{"compound": "rhombohedral MnTiO3(0001) covered by hexagonal Co(0001)", "method": "r2SCAN+rVV10", "remark": "this method failed a lab check: work of separation", "ideal work of separation [J/m²]": 1.11}
{"compound": "C8H16N4O5", "space_group": "P21", "method": "r2SCAN+rVV10 shifted to the HSE06 gap", "n(0)": 1.64, "ion-clamped dielectric constant": 2.71, "RI at 589 nm": 1.67, "static electronic birefringence": 0.109, "birefringence at 589 nm": 0.114, "Abbe number (ν_d)": 45}
{"compound": "ZrSi2O6", "space_group": "C2/c", "system": "Al(Zr)", "method": "r2SCAN with HSE06 band edges", "ZPL position for electron capture by a center of charge 0 [eV]": 5.26, "relaxation energy E_rel (electron capture, initial charge 0) [eV]": 1.49, "average phonon energy ⟨ħω⟩ for electron trapping at a defect of charge 0 [meV]": 83, "Huang–Rhys factor (lower bound) for electron capture in the 0 charge state": 17.9, "classical energy barrier to non-radiative electron capture by the defect in charge state 0 [eV]": 2.38, "free-to-bound emission peak (radiative electron capture, initial q = 0) [eV]": 3.77}
{"compound": "Ca2Ni4InSb3", "space_group": "P-4m2", "method": "r2SCAN", "calculated bandgap [eV]": 0.00}
{"compound": "Cd2ZnS3", "space_group": "Imm2", "system": "Cd vacancy, in the growth that favours it most", "method": "r2SCAN with HSE06 band edges", "remark": "further charges may be stable", "defect formation energy with E_F halfway between the VBM and CBM [eV]": 2.04}
{"compound": "Fe10O11", "space_group": "P-1", "method": "r2SCAN+U", "remark": "without LO-TO splitting", "maximum zone-center phonon frequency (no LO-TO splitting) [cm⁻¹]": 536}
{"compound": "h-BN", "space_group": "P63/mmc", "system": "Be on B's site next to Mg on B's site", "method": "r2SCAN", "remark": "Be_B–Mg_B(0) has rearranged away from the named sites; Be_B–Mg_B(-1) has rearranged away from the named sites", "(0/−) thermodynamic transition level above the valence band edge [eV]": 1.23}
{"compound": "CoGaCrO4", "space_group": "P4122", "method": "r2SCAN+U", "one-dimensional rms displacement of Co atoms at 298 K [Å]": 0.067, "one-dimensional rms displacement of Ga atoms at 298 K [Å]": 0.061, "one-dimensional rms displacement of Cr atoms at 298 K [Å]": 0.056, "one-dimensional rms displacement of O atoms at 298 K [Å]": 0.067}
{"compound": "orthorhombic dibarium silicate", "system": "V(Si)×, Si-rich", "method": "r2SCAN", "defect formation energy [eV]": 12.41}
{"compound": "AuSe6Br2", "space_group": "P-1", "method": "r2SCAN+rVV10", "Se–Se nearest-neighbor distance [Å]": 2.34, "NN Au–Se separation [Å]": 2.52, "NN Au–Br separation [Å]": 2.63}
{"compound": "Zn3BeO4", "space_group": "Pmn21", "system": "interstitial O", "method": "r2SCAN with HSE06 band edges", "remark": "further charges may be stable", "ZPL position for electron capture by a center of charge +1 [eV]": 2.55, "average phonon energy ⟨ħω⟩ for electron trapping at a defect of charge +1 [meV]": 93, "free-to-bound emission peak (radiative electron capture, initial q = +1) [eV]": 1.97, "photoluminescence linewidth at 300 K for recombination of a conduction-band electron with the defect in charge state +1 [eV]": 0.56}
{"compound": "Cs2Sr3Ti4O11F2", "space_group": "Amm2", "system": "(120) face", "method": "r2SCAN+rVV10", "remark": "perhaps lowered by a distortion", "surface energy σ [J/m²]": 1.08}
{"compound": "orthorhombic calcium titanium trioxide", "system": "Bi(Ca), with 25% bismuth", "method": "r2SCAN+rVV10", "remark": "doubtful", "total magnetization of the cell [μB]": 0.279, "largest atomic spin magnetic moment [μB]": 0.058}
{"compound": "orthorhombic CdP2(010) covered by rhombohedral ZnPtF6(01-12)", "method": "r2SCAN+rVV10", "ideal work of separation [J/m²]": 0.55, "closest atomic contact across the interface [Å]": 2.28, "interface dipole [eV]": 2.63}
{"compound": "HfCo4Cu", "space_group": "F-43m", "method": "r2SCAN", "magnitude of the Hf spin magnetic moment with spin-orbit coupling [μB]": 0.36, "magnitude of the Co spin magnetic moment with spin-orbit coupling [μB]": 1.69, "net spin magnetic moment including spin–orbit interaction [μB per formula unit]": 5.63}
{"compound": "AgTaCl6", "space_group": "R-3", "method": "r2SCAN+SOC", "r2SCAN-calculated gap including spin-orbit effects [eV]": 2.12}